DFT results

At the DFT-r2SCAN level, Cu$_{2}$Mn$_{2}$P$_{4}$Sr$_{3}$ (space group P$\bar{3}$m1, #164) shows a formation energy of -1.0 eV per atom.
According to DFT-r2SCAN, LaPPt$_{2}$Sn (space group P4/nmm, #129) has a formation energy of -1.1 eV per atom.
At the DFT-r2SCAN level, Ga$_{5}$Sr$_{3}$ (space group Cmcm, #63) shows a formation energy of -0.5 eV per atom.
At the DFT-r2SCAN level, Ag$_{2}$BaF$_{8}$Ga (space group P$\bar{1}$, #2) shows a formation energy of -2.5 eV per atom.
According to DFT (LDA), A-type Y2O3 (space group P-3m1) has a formation energy of -3.9 eV per atom. In experiments on Y2O3 (Ia-3), the formation enthalpy is -1906.7 kJ/mol.
At the optB86b-vdW level, Ga$_{2}$S$_{4}$Sr (space group Fddd, #70) shows a formation energy of -1.2 eV per atom.
According to DFT-HSE06, Ge$_{2}$SiSn$_{3}$ (space group Imm2, #44) (remark: doubtful: it includes the strain energy of another functional's geometry) has a formation energy of 0.1 eV per atom.
According to r2SCAN+rVV10, Al5As4Sb (space group I-4) (remark: doubtful: it includes the strain energy of another functional's geometry) has a formation energy of -0.5 eV per atom.
At the PET-MAD-S 1.6 (machine-learned potential) level, GePtSiTi$_{2}$ (space group Pmc2$_{1}$, #26) shows a formation energy of -0.8 eV per atom.
According to r2SCAN+rVV10, Cd$_{2}$GeTe$_{4}$ (space group I$\bar{4}$, #82) has a formation energy of -0.3 eV per atom.
According to MACE-MPA-0 (a learned potential that was trained on PBE), at its own relaxed structure and not DFT's, AlPd$_{2}$ (space group Pnma, #62) has a formation energy of -0.8 eV per atom.
At the DFT-r2SCAN level, AuIrSe$_{4}$ (space group P2/m, #10) shows a formation energy of -0.3 eV per atom.
According to DFT-r2SCAN, NiSiZr$_{2}$ (space group P2$_{1}$/m, #11) has a formation energy of -0.7 eV per atom.
At the r2SCAN+rVV10 level, Cu$_{2}$S$_{3}$Si (space group Cmc2$_{1}$, #36) shows a formation energy of -0.6 eV per atom.
According to DFT-r2SCAN, a random solid solution of Cu₂ZnGeS₃.₅₈₃Se₀.₄₁₇ (space group I4̄2m, tetragonal) has a formation energy of -0.5 eV per atom.